Crystal & Space group & Method & Result \\
\hline
RuCoAl & Cmcm & PET-OMat-S (machine-learned potential) & unit cell volume 156.2 Å³; number of formula units Z 4 \\
NbB & Pnma & HISS & unit-cell volume 89.60 Å³; number of formula units Z 4; volume per atom 11.20 Å³ \\
PrAlO3 & R-3c & LAK & conventional cell volume (hexagonal axes, Z = 6) 328.5 Å³ \\
La3Y2Ge3 & P63/mcm & r2SCAN & cell volume (Z = 2) 453.8 Å³ \\
NaBaSnBiO$_{6}$ & F$\bar{4}$3m & PBEsol & unit cell volume (40 atoms) 570.7 Å³ \\
intermetallic NiNbAl$_{2}$ & P4/mmm & r2SCAN & conventional cell volume 57.36 Å³; number of formula units Z 1; volume per atom 14.34 Å³ \\
MgRuO4F & C2/m & HSE06 & unit-cell volume 436.9 Å³; number of formula units Z 4 \\
LiAsNF & R3m & PET-MAD-S 1.6+D3(BJ) (machine-learned potential) & volume of the unit cell (hexagonal axes, 12 atoms) 143.6 Å³; volume per atom 11.96 Å³ \\
intermetallic AgAuGa$_{4}$ & P4/mmm & PET-OMAD-S (machine-learned potential) & cell volume 113.0 Å³; number of atoms in the cell 6 \\
ScAlP$_{2}$ (scandium aluminum phosphide) & P3m1 & PBEsol & volume of the unit cell 91.75 Å³; number of atoms in the cell 4 \\
K$_{2}$LiRhF$_{6}$ (potassium lithium rhodium fluoride) & Fm$\bar{3}$m & rSCAN & unit-cell volume 517.4 Å³; number of atoms in the cell 40; volume per atom 12.93 Å³ \\
CeO & Fm-3m & MACE-MPA-0 (machine-learned potential) & unit cell volume 123.9 Å³; number of atoms in the cell 8 \\
intermetallic LaCoZn & C2/m & r2SCAN & volume of the unit cell 248.8 Å³; number of atoms in the cell 12 \\
AlN (aluminum nitride) & Fm$\bar{3}$m & PBEsol+D3 & unit cell volume (8 atoms) 65.92 Å³ \\
YMg3Pt4Sb4 & P-43m & r2SCAN & volume of the unit cell 259.4 Å³; number of atoms in the cell 12; volume per atom 21.62 Å³ \\
Ca$_{2}$VO$_{3}$ (calcium vanadium oxide) & Immm & PET-OMat-S (machine-learned potential) & volume of the conventional unit cell (Z = 2) 154.4 Å³ \\
C-type Y$_{2}$O$_{3}$ & - & PBEsol & volume of the conventional unit cell 1172 Å³; number of atoms in the cell 80 \\
Sr2BiNbO6 & P4/mmm & SevenNet-l3i5 (machine-learned potential) & cell volume 156.2 Å³; number of atoms in the cell 10 \\
In$_{2}$AlGa$_{3}$P$_{6}$ (indium aluminum gallium phosphide) & P1 & SCAN+rVV10 & unit cell volume (Z = 1) 260.8 Å³ \\
LuRuSn & P4/nmm & rev-vdW-DF2 & unit cell volume 132.7 Å³; number of formula units Z 2 \\
Hf$_{3}$ZrN$_{4}$ (hafnium zirconium nitride) & Pm$\bar{3}$m & revTPSS & cell volume V 92.93 Å³; number of atoms in the cell 8 \\
NaLiNb$_{2}$O$_{6}$ (sodium lithium niobium oxide) & R3 & LDA & cell volume (hexagonal axes, 30 atoms) 328.7 Å³; volume per atom 10.96 Å³ \\
Cs$_{3}$LaF$_{6}$ (cesium lanthanum fluoride) & C2/m & r2SCAN & volume of the unit cell (Z = 2) 512.0 Å³ \\
In$_{6}$PNAs$_{2}$Sb$_{2}$ & Cm & r2SCAN & unit-cell volume 657.5 Å³; number of formula units Z 2 \\
intermetallic TaMnRuPt & Pmmm & r2SCAN & conventional cell volume 59.84 Å³; number of atoms in the cell 4 \\
MnAu3Mg & P21/m & r2SCAN & cell volume V 170.5 Å³; number of formula units Z 2 \\
SiSe$_{2}$ & C222$_{1}$ & HSE06 & cell volume V 693.8 Å³; number of atoms in the cell 24 \\
YNbCu2Si4 & P4mm & PET-MAD-S 1.6 (machine-learned potential) & cell volume (8 atoms) 126.1 Å³ \\
KGaGeSe3S & P1 & PET-OMAD-S+D3(BJ) (machine-learned potential) & cell volume (7 atoms) 183.1 Å³; volume per atom 26.16 Å³ \\
ZrFe6Si6 & Cmmm & PET-OMat-S (machine-learned potential) & volume of the unit cell (Z = 2) 320.9 Å³; volume per atom 12.34 Å³ \\
MgTe & F-43m & PBE & unit cell volume (8 atoms) 276.1 Å³ \\
Ga4N3F3 & C2 & PBEsol & unit cell volume (Z = 2) 215.4 Å³; volume per atom 10.77 Å³ \\